{"formula": "tetragonal TiFePt2", "sg": "I4/mmm", "xc": "r2SCAN meta-GGA", "distance to the convex hull [meV atom⁻¹]": 0.0, "cohesive energy Ec [eV atom⁻¹]": 5.95, "D(EF) [per eV per atom]": 0.53, "bare Sommerfeld coefficient [mJ/(mol K²)]": 4.96, "density ρ [g/cm³]": 14.19, "formation energy E_f calculated with spin–orbit coupling (SOC) [eV atom⁻¹]": -0.763}
{"formula": "monoclinic SrCa2Mg2", "sg": "P21/m", "xc": "r2SCAN meta-GGA", "distance to the convex hull [meV atom⁻¹]": 53, "cohesive energy Ec [eV atom⁻¹]": 1.91, "D(EF) [per eV per atom]": 0.89, "bare Sommerfeld coefficient [mJ/(mol K²)]": 10.50, "density ρ [g/cm³]": 2.00}
{"formula": "Ta5Nb2Ni6", "sg": "R-3m", "xc": "r2SCAN meta-GGA", "distance to the convex hull [meV atom⁻¹]": 0.0, "cohesive energy Ec [eV atom⁻¹]": 6.46, "D(EF) [per eV per atom]": 1.04, "bare Sommerfeld coefficient [mJ/(mol K²)]": 31.9, "density ρ [g/cm³]": 12.92, "formation energy E_f calculated with spin–orbit coupling (SOC) [eV atom⁻¹]": -0.266}
{"formula": "monoclinic Ca2In3Sn4", "sg": "C2/m", "xc": "r2SCAN meta-GGA", "distance to the convex hull [meV atom⁻¹]": 85, "cohesive energy Ec [eV atom⁻¹]": 3.02, "D(EF) [per eV per atom]": 0.37, "bare Sommerfeld coefficient [mJ/(mol K²)]": 7.74, "density ρ [g/cm³]": 6.14, "formation energy E_f calculated with spin–orbit coupling (SOC) [eV atom⁻¹]": -0.303}
{"formula": "CrHfN2", "sg": "I41/amd", "xc": "r2SCAN meta-GGA", "distance to the convex hull [meV atom⁻¹]": 38, "cohesive energy Ec [eV atom⁻¹]": 6.21, "D(EF) [per eV per atom]": 0.30, "bare Sommerfeld coefficient [mJ/(mol K²)]": 2.84, "density ρ [g/cm³]": 10.17, "formation energy E_f calculated with spin–orbit coupling (SOC) [eV atom⁻¹]": -1.351}
{"formula": "monoclinic La3Pt4Ga7", "sg": "C2/m", "xc": "r2SCAN meta-GGA", "distance to the convex hull [meV atom⁻¹]": 62, "cohesive energy Ec [eV atom⁻¹]": 4.84, "D(EF) [per eV per atom]": 0.50, "bare Sommerfeld coefficient [mJ/(mol K²)]": 16.5, "density ρ [g/cm³]": 10.15, "formation energy E_f calculated with spin–orbit coupling (SOC) [eV atom⁻¹]": -0.943}
{"formula": "cubic CrNbZn4", "sg": "F-43m", "xc": "PBEsol+DMFT", "electronic heat capacity coefficient [mJ/(mol K²)]": 36.648}
{"formula": "triclinic Tl2PdAs4Se8", "sg": "P-1", "xc": "r2SCAN+rVV10, harmonic", "r2SCAN first phonon gap ω_top/ω_bottom (no gap = 1)": 1.23, "r2SCAN ZPE [meV atom⁻¹]": 23.7, "r2SCAN vibrational entropy at 298 K [J/(mol K)]": 657}
{"formula": "B2 ScIr", "sg": "Pm-3m", "xc": "r2SCAN meta-GGA", "CV at 50 K [J/(mol K)]": 12.8, "CV at 100 K [J/(mol K)]": 29.6, "CV at 200 K [J/(mol K)]": 42.6, "CV at 298 K [J/(mol K)]": 46.4, "CV at 600 K [J/(mol K)]": 49.0, "CV at 1000 K [J/(mol K)]": 49.6}
{"formula": "tetragonal Ta4PtP", "sg": "P4/mcc", "case": "element: Pt", "xc": "r2SCAN, harmonic", "r2SCAN first phonon gap ω_top/ω_bottom (no gap = 1)": 1, "r2SCAN ZPE [meV atom⁻¹]": 29.7, "r2SCAN vibrational entropy at 298 K [J/(mol K)]": 214.8, "centroid of the Pt-projected phonon DOS calculated with r2SCAN [cm-1]": 160, "r²SCAN average force constant of platinum [N/m]": 336, "one-dimensional root-mean-square displacement of platinum at 0 K from r2SCAN [Å]": 0.0258}
{"formula": "cubic La12Ni6Au", "sg": "Im-3", "xc": "r2SCAN meta-GGA", "distance to the convex hull [meV atom⁻¹]": 4, "cohesive energy Ec [eV atom⁻¹]": 4.42, "D(EF) [per eV per atom]": 0.82, "bare Sommerfeld coefficient [mJ/(mol K²)]": 36.9, "density ρ [g/cm³]": 7.15, "formation energy E_f calculated with spin–orbit coupling (SOC) [eV atom⁻¹]": -0.289}
{"formula": "tetragonal V2MoMn", "sg": "P4/mmm", "xc": "r2SCAN meta-GGA", "distance to the convex hull [meV atom⁻¹]": 48, "cohesive energy Ec [eV atom⁻¹]": 4.68, "D(EF) [per eV per atom]": 0.46, "bare Sommerfeld coefficient [mJ/(mol K²)]": 4.28, "density ρ [g/cm³]": 7.55}